Computed values

r2SCAN+rVV10 gives SrAlAs (Pnma) a stiffness coefficient c11 of 92.0 GPa, a stiffness coefficient c12 of 23.2 GPa, a stiffness coefficient c13 of 32.5 GPa, a stiffness coefficient c22 of 99.7 GPa, a stiffness coefficient c23 of 34.5 GPa and a stiffness coefficient c33 of 96.2 GPa.

r2SCAN meta-GGA gives CsVO2(SeO3) (P21) a 5p-projected electron count per Cs site in the occupied bands of 6.0, an occupied Cs 5p band center relative to the valence band maximum of -5.55 eV, a 3d-projected electron count per V site in the occupied bands of 3.0, an occupied V 3d band center relative to the valence band maximum of -2.58 eV, a 4p-projected electron count per Se site in the occupied bands of 2.1 and an occupied Se 4p band center relative to the valence band maximum of -4.51 eV.

r2SCAN meta-GGA predicts that SrCaPt2Ga2 (P-3m1) has an imaginary dielectric function ε2 (interband only) at 3 eV of 6.0 and an imaginary dielectric function ε2 (interband only) at 5 eV of 4.6.

r2SCAN+rVV10 shifted to the HSE06 gap predicts that C20H24N2O6S2 (P-1) has a refractive index at 589 nm in a direction 35° from the b axis of 1.62, a refractive index at 589 nm for light polarized at 25° to a of 1.80 and a refractive index at 29° from [001] at a wavelength of 589 nm of 1.86.

r2SCAN meta-GGA predicts that Sr2Cu(AsO4)2 (C2/m) has a conduction-band effective mass along b of 4.5 m_0 and an electron mass parallel to the a-axis of 10 m_0.

r2SCAN meta-GGA gives TaMnRh2 (I4/mmm) a density of states at the Fermi level of 0.21 per eV per atom.

HSE06 hybrid DFT predicts that CsAcMo2O7 (P4/mmm) has a calculated bandgap energy of 1.80 eV.

r2SCAN meta-GGA gives NaLi2GdBi2 (P-3m1) a closest Li–Bi contact distance of 2.83 Å, a closest Na–Li contact distance of 3.00 Å and a closest Gd–Bi contact distance of 3.28 Å.

HSE06+D3 gives β-HgCrO4 a net magnetization of 0.00 μ_B/atom.

HSE06 hybrid DFT gives the V_C defect in C12H12Br2CdN2O2 (P-1) (2i Wyckoff site with reduced coordinates (0.41, 0.83, 0.52)) a trap level Et − Ev (0/+) of 0.05 eV and a trap depth Ec − Et (0/+) of 3.43 eV.

r2SCAN with HSE06 band edges predicts that the V_O defect in MgTeO4 (P2/c) (4g (0.24, 0.12, 0.59)) (remark: further charges may be stable) has a zero-phonon energy for electron capture at a centre of charge +1 of 2.21 eV, a Franck–Condon relaxation energy on electron trapping by the +1 charge state of 1.15 eV, a ⟨ħω⟩ (e⁻ capture, initial q = +1) of 60 meV, a lower bound on the Huang–Rhys factor S for electron capture in charge state +1 of 19.3, a classical barrier for nonradiative electron capture in the +1 charge state of 0.25 eV and a peak emission energy Eem for electron capture at charge +1 (if radiative) of 1.06 eV.

r2SCAN meta-GGA gives TaH (Cccm) a ρλ product along the least favorable axis of 14.1 ×10⁻¹⁶ Ω m².

r2SCAN meta-GGA predicts that Sr2YF7 (P1) has a net magnetization of 0.00 μ_B/atom.

r2SCAN meta-GGA gives TiMoB4 (P6/mmm) a mean atomic volume of 8.6 Å³/atom.

r2SCAN+U gives Li3MnV(P2O7)2 (P1) a magnitude of the V quadrupole coupling constant of 10.1 MHz and a V NQR frequency ν_NQR (highest line) of 2.12 MHz.

HSE06 hybrid DFT gives tetragonal ZnGeP2 (110) on tetragonal Ga2AsP (100) [zincblende (110)] (remark: not checked against measurements) a VBO (ZnGeP2 − Ga2AsP) of -0.19 eV and a CBO (ZnGeP2 − Ga2AsP) of -0.09 eV.

r2SCAN meta-GGA gives Li2Sr3 (P4_2/mnm) (remark: metallic, and in good metals electrons carry most of the heat) a ratio of bulk modulus to shear modulus of 1.68, a longitudinal sound velocity vL of 3.24 km s⁻¹, a transverse sound velocity of 1.86 km s⁻¹, a mean acoustic wave velocity of 2.07 km s⁻¹, a Debye temperature TD of 177 K and a minimum lattice thermal conductivity of 0.32 W m-1 K-1.

r2SCAN+rVV10 gives Si0.7Al0.3O1.084N0.51 glass (remark: a learned potential made the glass; this method failed its lab check; its conductivities tend to be low) an Allen–Feldman thermal conductivity κAF at T = 100 K of 0.474 W m-1 K-1, an Allen–Feldman thermal conductivity κAF at T = 150 K of 0.726 W m-1 K-1, an Allen–Feldman thermal conductivity κAF at T = 200 K of 0.914 W m-1 K-1, an Allen–Feldman thermal conductivity κAF at T = 250 K of 1.05 W m-1 K-1, an Allen–Feldman thermal conductivity κAF at T = 400 K of 1.30 W m-1 K-1 and an Allen–Feldman thermal conductivity κAF at T = 500 K of 1.38 W m-1 K-1.

DFT (PBEsol) gives L12 Pd3Au (Pm-3m) (remark: doubtful) a ⟨vF⟩ of 2.507 10⁵ m/s.

HSE06 + SOC predicts that holes in naldrettite (Pd2Sb) has a S at carrier concentration 1e+18 cm⁻³ and T = 900 K of 4 uV/K, a S at carrier concentration 1e+19 cm⁻³ and T = 900 K of 4 uV/K, a S at carrier concentration 1e+20 cm⁻³ and T = 900 K of 4 uV/K and a S at carrier concentration 1e+21 cm⁻³ and T = 900 K of 11 uV/K.

DFT (PBEsol) gives Y2AlN3 (Immm) ((010)-plane biaxial strain: +1.6%) (remark: without LO-TO splitting) a highest phonon wavenumber at q = 0 (without LO–TO splitting) of 556 cm^-1.

r2SCAN+rVV10 gives a-Al-Hf-Sr-O-N (cation ratio Al:Hf:Sr = 77:17:6, N/(N+O) = 0.07) (remark: a learned potential made the glass) a ρ of 4.58 g/cm³.

DFT (PBEsol) gives SrLa2Cu (P4mm) a formation energy of 0.03 eV/atom.

HSE06 hybrid DFT gives the Ca 2p3/2 core level of Ca2Nb2O7 (Fd-3m) an EB measured from E_VBM of 343.34 eV.

r2SCAN meta-GGA gives monoclinic GaAlO3 (C2/m) (temperature: 300, grain: 20) a highest principal lattice thermal conductivity (LTC) at 300 K from an r2SCAN phonon BTE calculation of 36.85 W m-1 K-1, an isotope-pure κph at T = 300 K, averaged over directions (BTE, r2SCAN) of 27.04 W m-1 K-1, a r2SCAN BTE 4ph share of heat-carrying phonon scattering at T = 300 K of 3.0 %, a phonon mean-free-path at a normalised accumulated thermal conductivity of 0.5 at 300 K (Peierls–Boltzmann equation, r²SCAN) of 73.6 nm, a lattice contribution to the thermal conductivity along a at 300 K (Boltzmann transport, r2SCAN functional) of 19.71 W m-1 K-1 and a b-axis κl at T = 300 K obtained by solving the BTE with the r²SCAN functional of 36.85 W m-1 K-1.

r2SCAN meta-GGA predicts that LiHfIrSi (F-43m) has a mean atomic volume of 14.5 Å³/atom.

Measurements on ZrAl3 (phase not stated) find a work function of 3.31 eV (1400 K, approximate). DFT-LDA gives the (111) surface of L12 ZrAl3 (Pm-3m) (11.8 Å film) a WF of 4.62 eV.

r2SCAN+rVV10 and PBEsol+U gives AgMn2InTe4 (I-42m) a max. polar LO freq. of 207 cm^-1.

HSE06 hybrid DFT gives MgNd2CoCd (P4/mmm) a calculated bandgap energy of 0.00 eV.

DFT (PBEsol) predicts that InGaAsP (I2_12_12_1) (remark: without LO-TO splitting) has a highest phonon wavenumber at q = 0 (without LO–TO splitting) of 340 cm^-1.

HSE06 on a learned potential's paths gives migration of the Cl vacancy in cotunnite (PbCl2) (ion charge: -1, path: the easiest) a migration barrier of 0.23 eV.

r2SCAN meta-GGA gives Ba2NiCu3Si2 (P3m1) an imaginary dielectric function ε2 (interband only) at 0.5 eV of 28, an imaginary dielectric function ε2 (interband only) at 0.75 eV of 23, an imaginary dielectric function ε2 (interband only) at 1 eV of 24, an imaginary dielectric function ε2 (interband only) at 1.25 eV of 18, an imaginary dielectric function ε2 (interband only) at 1.5 eV of 15 and an imaginary dielectric function ε2 (interband only) at 2 eV of 9.5.